Formula	Symmetry	Method	Result
HfTiSi	#69	PET-OMat-S (machine-learned potential)	cell volume 414.4 Å³; number of atoms in the cell 24
Lu2VAsO8	#119	DFT (LDA)	cell volume (Z = 2) 293.9 Å³
Nb15V	#65	PET-OMat-S (machine-learned potential)	cell volume (32 atoms) 577.2 Å³
LiFe2NbO6	#43	DFT-r2SCAN	cell volume 864.8 Å³; number of formula units Z 8